According to DFT-r2SCAN, a (100)-oriented Ba2InSn surface (P2_1/m) (outermost layer In, subsurface Ba) has an outward relaxation of surface In atoms relative to the slab center of -0.30 Å.
According to DFT-r2SCAN, a (101)-oriented Y2Ni2Sn surface (Immm) (outermost layer a half-occupied layer of Ni, subsurface Y) has an outward relaxation of surface Ni atoms relative to the slab center of -0.34 Å.
At the DFT-r2SCAN level, the (110) surface of rutile ZnF2 (P42/mnm) (ending in F over Zn2F2) shows an outward relaxation of surface F atoms relative to the slab center of -0.01 Å.
According to DFT-r2SCAN, a (001)-oriented LaFe2Si2 surface (I4/mmm) (outermost layer a half-occupied layer of La, subsurface Si) has an outward relaxation of surface La atoms relative to the slab center of -0.29 Å.
At the DFT-r2SCAN level, a (101)-oriented MgRh3Al2 surface (P4/mmm) (outermost layer RhAl, subsurface MgRh) shows an outward relaxation of surface Rh atoms relative to the slab center of -0.12 Å and an outward relaxation of surface Al atoms relative to the slab center of -0.21 Å.
According to DFT-r2SCAN, a (11-20)-oriented Y2(CN2)3 surface (R-3c) (outermost layer CN2 (out of CN4), subsurface 2 N (out of CN4) and 2 C) has an outward relaxation of surface N atoms relative to the slab center of -0.09 Å and an outward relaxation of surface C atoms relative to the slab center of -0.09 Å.
At the DFT-r2SCAN level, a (110)-oriented Ca3Al2P4 surface (C2/c) (outermost layer AlP, subsurface Ca) shows an outward relaxation of surface Al atoms relative to the slab center of -0.41 Å and an outward relaxation of surface P atoms relative to the slab center of 0.15 Å.
At the DFT-r2SCAN level, a (001)-oriented LaZn2InAl surface (I-4m2) (outermost layer a half-occupied layer of La, subsurface Zn) shows an outward relaxation of surface La atoms relative to the slab center of -0.32 Å.